Computed values

Ge3 Nd1 V1 (P63/mmc); r²SCAN; ⟨μ_spin(V)⟩ including induced moments 1.49 Bohr magnetons